Calculated properties

formula  space group  method  remark  photon energy hν at the 1 per micron onset of direct absorption [eV]  calculated onset energy in excess of the band gap E_g [eV]  photon energy hν at the 10 per micron onset of direct absorption [eV]  optical absorption coefficient for vertical transitions at a wavelength of 589 nm [per μm]  maximum theoretical PV efficiency for a 0.5-micrometer-thick absorber (direct absorption only) [%]
Dy₂CdGe₄O₁₂  P-1  r²SCAN shifted to the HSE06 gap  4f levels left out  4.98  0.31  6.06  0.00  0.0
CsRb2Tl3Br6  C2/m  r²SCAN+rVV10 shifted to the HSE06 gap  -  4.36  0.38  4.91  0.00  0.0
C₂₄H₂₂CuN₄O₁₀S₂  P-1  r²SCAN+rVV10 shifted to the HSE06 gap  -  4.32  1.00  4.40  0.00  0.1
KNaSeO₃  P-3m1  r²SCAN shifted to the HSE06 gap  -  5.86  0.21  5.98  0.00  0.0
K₃AuS₂  R-3c  r²SCAN+rVV10 shifted to the HSE06 gap  -  3.99  0.41  4.34  0.00  0.1
K₃CeHo₂S₆  C2/m  r²SCAN+rVV10 shifted to the HSE06 gap  4f levels left out  3.12  0.19  5.50  0.00  2.8
NaMgRhF₆  P-31c  r²SCAN shifted to the HSE06 gap  -  4.79  0.06  7.75  0.00  0.0
RbCo2ScCl8  C2/m  r²SCAN+U+rVV10 shifted to the HSE06 gap  -  4.28  0.06  4.68  0.00  0.0
LiAcOTe  P4/nmm  r²SCAN shifted to the HSE06 gap  -  3.84  0.73  4.11  0.00  0.3
C₁₇H₂₂N₂O₂  P1  r²SCAN+rVV10 shifted to the HSE06 gap  -  5.06  0.62  5.23  0.00  0.0
Na₃Er(PO₄)₂  C2/m  r²SCAN shifted to the HSE06 gap  4f levels left out  7.45  0.78  8.27  0.00  0.0
struvite-type TlMgAsO₄·6H₂O  -  r²SCAN shifted to the HSE06 gap+SOC  -  5.82  0.10  5.87  0.00  0.0
potassium permanganate (KMnO₄)  Pnma  r²SCAN shifted to the HSE06 gap  -  3.36  0.04  3.42  0.00  1.9
RbLiHo₂O₄  Cmcm  r²SCAN shifted to the HSE06 gap  4f levels left out  5.65  0.50  6.10  0.00  0.0
PmInSnBr₆  P-31c  r²SCAN+rVV10 shifted to the HSE06 gap  4f levels left out  3.48  0.18  3.75  0.00  1.3
Na₂LiBN₂  C2/m  r²SCAN shifted to the HSE06 gap  -  4.27  1.17  5.40  0.00  0.2